When Ba₅Y₈Co₄O₂₁ (space group I4/m) is calculated with hybrid DFT (HSE06), the maximum absolute local magnetic moment on Co (atomic-sphere integration) is 2.52 Bohr magnetons.

We ran hybrid DFT (HSE06) on Na₉FeMo₆O₂₄ (space group R-3) and found that its maximum absolute local magnetic moment on Fe (atomic-sphere integration) is 4.07 Bohr magnetons.

We ran hybrid DFT (HSE06) on RbKMnF₆ (space group F-43m) and found that its maximum absolute local magnetic moment on Mn (atomic-sphere integration) is 2.53 Bohr magnetons.

When Li₂MnSnO₄ (space group I-4m2) is calculated with hybrid DFT (HSE06), the maximum absolute local magnetic moment on Mn (atomic-sphere integration) is 4.18 Bohr magnetons.

When Rb₂TlCrBr₆ (space group P2₁/c) is calculated with hybrid DFT (HSE06), the maximum absolute local magnetic moment on Cr (atomic-sphere integration) is 2.96 Bohr magnetons.

When ZnTiV(PO₄)₃ (space group Cc) is calculated with hybrid DFT (HSE06), the maximum absolute local magnetic moment on V (atomic-sphere integration) is 1.50 Bohr magnetons.

We ran hybrid DFT (HSE06) on Sr₂Ni(PO₄)₂ (space group P2₁/c) and found that its maximum absolute local magnetic moment on Ni (atomic-sphere integration) is 1.74 Bohr magnetons.

We ran hybrid DFT (HSE06) on CsTmMnBr₆ (space group P312) (remark: 4f moments left out) and found that its maximum absolute local magnetic moment on Mn (atomic-sphere integration) is 4.57 Bohr magnetons.

When Ba₅Sb₂ (space group C2/c) is calculated with hybrid DFT (HSE06), the maximum absolute local magnetic moment on Ba (atomic-sphere integration) is 0.12 Bohr magnetons.

When Sr₃YFe₂O₈ (space group Cm) is calculated with hybrid DFT (HSE06), the maximum absolute local magnetic moment on Fe (atomic-sphere integration) is 3.88 Bohr magnetons and the maximum absolute local magnetic moment on O (atomic-sphere integration) is 0.22 Bohr magnetons.

We ran hybrid DFT (HSE06) on ZnIrCl₆ (space group C2) and found that its maximum absolute local magnetic moment on Ir (atomic-sphere integration) is 0.58 Bohr magnetons.

When La3RhSi3 (space group C2/m) is calculated with hybrid DFT (HSE06), the maximum absolute local magnetic moment on La (atomic-sphere integration) is 0.18 Bohr magnetons.